Simulation summary

According to r²SCAN, LiAgF4 (C2/m) has a net magnetic moment of 0.00 μB/formula unit.

At the PBE+U level, NaYNi2F8 (I422) (remark: another spin order may be lower) shows a magnetic moment per formula unit of 4.00 μB.

At the r²SCAN level, Sc2Pd2In (Immm) shows a net moment per formula unit of 0.00 μB.

According to r²SCAN, Rb2PtRh2S4 (Fmmm) has a net moment per formula unit of 0.00 μB.

At the r2SCAN+rVV10 level, CaLaRh2Si2 (P4/nmm) shows a net moment per formula unit of 0.00 μB.

At the r2SCAN+U level, Cs3PuF7 (Cm) shows a total spin moment of 4.00 μB/formula unit.

According to revTPSS, Mn6RuPtN2 (P4/mmm) (remark: doubtful; another spin order may be lower) has a net magnetic moment of 11.80 μB per formula unit.

According to r²SCAN, Ba5Hg (C2/m) (remark: the magnetic order is undecided) has a magnetic moment of 0.00 μB/formula unit.

According to r2SCAN+rVV10, Li2Mg2SbAs (I-42d) has a net moment of 0.00 μB per formula unit.

At the HSE03 level, NbCo2Si (Fm-3m) shows a net moment of 2.99 μB per formula unit.

According to r²SCAN, La2RuZn2 (C2/m) has a net moment of 0.00 μB per formula unit.

At the r²SCAN level, LaCu7O12 (Im-3) shows a net magnetic moment per formula unit of 0.00 μB.

At the r²SCAN level, YGe6Te2 (R-3m) shows a total magnetic moment of 0.00 μB/formula unit.

According to r²SCAN, Y2O3 (R-3c) has a total spin moment of 0.00 μB/formula unit.

At the r²SCAN level, Fe13Co3 (Pm-3m) shows a total magnetic moment of 39.47 μB/formula unit.

At the r²SCAN level, Hf2Ta5Co6 (R-3m) shows a magnetic moment of 0.00 μB per formula unit.

According to r²SCAN, NaMgSbO4 (Pnma) has a net moment per formula unit of 0.00 μB.

At the r²SCAN level, zuktamrurite (iron diphosphide) shows a total magnetic moment of 0.00 μB per formula unit.

At the r²SCAN level, Ti5Hg2Al4 (I4/mmm) (remark: the magnetic order is undecided) shows a net moment per formula unit of 0.00 μB.

At the HSE06 level, Ag2NiPbO4 (P2/m) (remark: not the ground state) shows a magnetic moment of 2.0 μB/formula unit.

At the HSE06 level, LaAuO2 (R-3m) shows a magnetic moment of 0.00 μB per formula unit.

At the PBEsol level, Ti4S3O3 (C2) (remark: another spin order may be lower) shows a total spin moment per formula unit of 0.59 μB.

At the r²SCAN level, δ3-molybdenum mononitride shows a total spin moment of 0.00 μB/formula unit.

At the r²SCAN level, Rb2MnI6 (Fm-3m) (remark: other calculations of this phase find no net moment) shows a net moment of 3.10 μB/formula unit.

At the r²SCAN level, KHgPb (P63/mmc) shows a net moment of 0.00 μB per formula unit.

According to r²SCAN, Tl2MgTe2 (Ibam) has a total magnetic moment of 0.00 μB/formula unit.

According to r²SCAN, LiNi6O7 (C2/m) has a net magnetic moment of 0.00 μB/formula unit.

According to r²SCAN, Cs2KLi2I5 (C2/m) has a magnetic moment of 0.00 μB per formula unit.

At the r²SCAN level, Rb2ZnF6 (Fm-3m) shows a magnetic moment of 0.00 μB/formula unit.

According to PBE, Ti2Nb2Co5Ni (P4/mmm) (remark: another spin order may be lower) has a total spin moment of 4.18 μB/formula unit.

At the r²SCAN level, Hf2GaC (P63/mmc) shows a total magnetic moment per formula unit of 0.00 μB.

At the r²SCAN level, Zn3WO5 (P3) shows a magnetic moment of 0.00 μB/formula unit.